First-principles data

Task: estimate the vdW-DF2 result for Cu1 Dy1 Ge1 (P6_3mc).
Answer: unit-cell volume (Z = 2) 123.7 Å³

Q: What does GGA-PBE give for copper gallium disulfide (CuGaS2) (P3m1)?
A: The unit-cell volume (Z = 1) is 77.86 Å³ and the volume per atom is 19.47 Å³.

Task: estimate the HSE result for ordered Hg0.5Zn0.5S0.5Se0.5 (P6_3mc).
Answer: unit-cell volume 195.9 Å³ and number of atoms in the cell 8

Task: estimate the r2SCAN+rVV10 result for Ge4 Si2 W3 (C2).
Answer: conventional cell volume (Z = 2) 258.7 Å³